{"compound": "Ca-Au-In compound Ca11Au4In9", "space_group": "Cmmm, #65", "method": "DFT-r2SCAN", "energy above hull [meV/atom]": 2, "cohesive energy [eV/atom]": 3.10, "states at Fermi level [per eV per atom]": 0.44, "unenhanced Sommerfeld coefficient [mJ/(mol K²)]": 25.0, "density [g/cm³]": 5.95, "formation energy with spin-orbit coupling [eV/atom]": -0.684}
{"compound": "Cd-In-Bi compound Cd2InBi5", "space_group": "Cm, #8", "method": "r²SCAN+rVV10", "energy above hull [meV/atom]": 105, "cohesive energy [eV/atom]": 2.16, "states at Fermi level [per eV per atom]": 0.40, "unenhanced Sommerfeld coefficient [mJ/(mol K²)]": 7.52, "density [g/cm³]": 9.72, "formation energy with spin-orbit coupling [eV/atom]": 0.098}
{"compound": "Hf-Ru-Al compound HfRuAl3", "space_group": "Pm-3m, #221", "method": "DFT-r2SCAN", "energy above hull [meV/atom]": 98, "cohesive energy [eV/atom]": 5.26, "states at Fermi level [per eV per atom]": 0.38, "unenhanced Sommerfeld coefficient [mJ/(mol K²)]": 4.45, "density [g/cm³]": 7.45, "formation energy with spin-orbit coupling [eV/atom]": -0.572}
{"compound": "Sc-Rh-Pd compound Sc2Rh3Pd3", "space_group": "Pmmm, #47", "method": "DFT-r2SCAN", "energy above hull [meV/atom]": 66, "cohesive energy [eV/atom]": 5.27, "states at Fermi level [per eV per atom]": 0.90, "unenhanced Sommerfeld coefficient [mJ/(mol K²)]": 16.96, "density [g/cm³]": 9.78}
{"compound": "Mg-Mn-Pt compound Mg6MnPt5", "space_group": "Immm, #71", "method": "DFT-r2SCAN", "energy above hull [meV/atom]": 33, "cohesive energy [eV/atom]": 4.27, "states at Fermi level [per eV per atom]": 0.24, "unenhanced Sommerfeld coefficient [mJ/(mol K²)]": 6.7, "density [g/cm³]": 10.3, "formation energy with spin-orbit coupling [eV/atom]": -0.747}
{"compound": "CaMn7O12", "space_group": "Im-3", "method": "r²SCAN+U", "energy above hull [meV/atom]": 0.0, "states at Fermi level [per eV per atom]": 0.12, "unenhanced Sommerfeld coefficient [mJ/(mol K²)]": 5.8, "density [g/cm³]": 5.08}
{"compound": "strontium lanthanum manganese oxide (Sr3LaMn4O12)", "space_group": "Im-3m, #229", "method": "r²SCAN+U", "energy above hull [meV/atom]": 10, "states at Fermi level [per eV per atom]": 0.09, "unenhanced Sommerfeld coefficient [mJ/(mol K²)]": 4.4, "density [g/cm³]": 6.00}
{"compound": "Mg-Cu-Ag compound Mg2CuAg", "space_group": "Fm-3m, #225", "method": "DFT-r2SCAN", "energy above hull [meV/atom]": 43, "cohesive energy [eV/atom]": 2.66, "states at Fermi level [per eV per atom]": 0.27, "unenhanced Sommerfeld coefficient [mJ/(mol K²)]": 2.60, "density [g/cm³]": 5.48}